Simulation summary

NbCoSr3N4 (space group No. 2) by r²SCAN => unit cell volume (Z = 8) 1318 Å³
KCs3S4 (space group No. 71) by r2SCAN+rVV10 => unit cell volume (16 atoms) 586.6 Å³
Pb2RuLi (space group No. 225) by PBEsol+SOC => unit cell volume (16 atoms) 299.2 Å³
SrLiSb (space group No. 62) by r²SCAN => unit cell volume 330.5 Å³, number of formula units Z 4, volume per atom 27.54 Å³
Sn3TeSe5 (space group No. 146) by rVV10 => unit cell volume (hexagonal axes, Z = 3) 755.3 Å³
Cs4K2SbP (space group P-6m2) by r²SCAN => unit cell volume 373.5 Å³, number of formula units Z 1
CuLa2Ca (space group No. 166) by PET-OMat-S (machine-learned potential) => unit cell volume (hexagonal axes, Z = 3) 400.6 Å³
α-ThC2 by r²SCAN => unit cell volume (Z = 4) 188.0 Å³